{"compound": "MoNbSiTi", "space_group": "No. 99", "method": "DFT-PBEsol", "product of resistivity and electron mean free path, averaged over directions [10⁻¹⁶ Ω m²]": 9.643, "ab-plane ρ × λ [10⁻¹⁶ Ω m²]": 8.939, "ρ0λ along c [10⁻¹⁶ Ω m²]": 11.44, "Poisson's ratio (Voigt–Reuss–Hill average)": 0.306, "longitudinal sound velocity vl (polycrystalline) [km/s]": 6.555, "transverse sound velocity vt of the polycrystalline aggregate [km/s]": 3.468}
{"compound": "GeZn2Zr", "space_group": "No. 123", "method": "DFT-PBEsol", "product of resistivity and electron mean free path, averaged over directions [10⁻¹⁶ Ω m²]": 12.61, "ab-plane ρ × λ [10⁻¹⁶ Ω m²]": 12.06, "ρ0λ along c [10⁻¹⁶ Ω m²]": 13.85, "Poisson's ratio (Voigt–Reuss–Hill average)": 0.265, "longitudinal sound velocity vl (polycrystalline) [km/s]": 5.117, "transverse sound velocity vt of the polycrystalline aggregate [km/s]": 2.895}